First-principles data

When cubic Au₃VTe₄ (P4̄3m, cubic) is calculated with LDA, the unit-cell volume is 225.2 Å³, the number of formula units Z is 1 and the volume per atom is 28.15 Å³. When tetragonal Hg₃Cu (I4/mmm, tetragonal) is calculated with r²SCAN+SOC, the unit-cell volume is 156.7 Å³ and the number of formula units Z is 2.